Calculated properties

TASK gives HoVO4 in I41/a (remark: 4f levels left out) a calculated excess of the least direct gap over the band gap in TASK of 0.00 eV.